Simulation summary

* SrCu2Te2 in P-3m1: r²SCAN+rVV10 (remark: elastically unstable) D_calc 6.23 g/cm³
* Li3Y3HfSe8 in R-3m: r2SCAN E(VB) − E(VB−1) 0.00 eV
* VCoSi in R-3m: PBEsol heat of formation -0.25 eV per atom
* Cu2MnGeS4 in I-42m: r²SCAN and HSE06 (remark: signs depend on the cell's orientation) piezoelectric modulus e14 -0.12 C/m2, piezoelectric modulus e36 -0.14 C/m2
* Y0.1In0.9TaO4 in P2/c, random solid solution: r2SCAN volume 12.2 Å³ per atom
* CoAuAl2 in P4/mmm: r2SCAN principal EFG component V_zz at the Co site 1.21 ×10²¹ V/m², asymmetry parameter of the electric field gradient at Co 0.04, absolute value of eQV_zz/h at the cobalt nucleus 12.3 MHz, highest nuclear quadrupole resonance frequency of cobalt 2.63 MHz, principal EFG component V_zz at the Al site 0.18 ×10²¹ V/m², asymmetry parameter of the electric field gradient at Al 0.09
* MgPdO3 in R3c: r²SCAN shifted to the HSE06 gap calculated onset energy in excess of the band gap E_g 0.17 eV, direct absorption onset at α = 10 μm⁻¹ 2.58 eV, coefficient of direct absorption for 589 nm light 0.00 per μm, limiting efficiency of a 0.5-micrometre-thick solar cell based on the direct absorption spectrum 16.1 %
* Sb2Se2Te in R3m, As atom occupying a Se lattice site (As_Se) (6-fold site), on 1 of 14 sublattice sites: r²SCAN+D3(BJ)-ATM energy of substitution 1.09 eV